## MgCoIO6 [P312]
r2SCAN meta-GGA results
unit cell volume (9 atoms): 94.68 Å³